Simulation summary

compound & space group & theory & result \\
\hline
HfCoNiSi2 & #119 & DFT (PBEsol) & unit-cell volume 130.9 Å³; number of atoms in the cell 10 \\
Nb2O5 & #139 & SevenNet-l3i5 (machine-learned potential) & unit-cell volume 275.4 Å³; number of atoms in the cell 14 \\
pyrochlore Eu2Hf2O7 & - & hybrid DFT (HSE06) & unit-cell volume 1174 Å³; number of formula units Z 8 \\
β-PbO & Pbcm & r²SCAN+rVV10 & unit-cell volume 153.9 Å³; number of atoms in the cell 8 \\
WPd3 & #194 & MACE-MPA-0 (machine-learned potential) & unit-cell volume 122.1 Å³; number of formula units Z 2; volume per atom 15.26 Å³ \\
K2AuSb & #63 & DFT (r2SCAN) & unit-cell volume (16 atoms) 543.2 Å³ \\
GaAlAsBi & #160 & DFT (r2SCAN) & unit-cell volume (hexagonal axes) 328.8 Å³; number of atoms in the cell 12 \\
CoPt2Ni3 & #8 & DFT (PBEsol) & unit-cell volume 146.4 Å³; number of formula units Z 2 \\
UIr3 & Pm-3m & DFT (r2SCAN) & unit-cell volume (Z = 1) 65.17 Å³; volume per atom 16.29 Å³ \\
BaPdBN & P4/nmm & DFT (r2SCAN) & unit-cell volume (8 atoms) 132.0 Å³ \\
ordered W0.75Mo0.25O3 & #107 & DFT (LDA) & unit-cell volume (32 atoms) 436.8 Å³ \\
Cd3MgS3Se & Pmm2 & PET-OMAD-S (machine-learned potential) & unit-cell volume 199.6 Å³; number of formula units Z 1 \\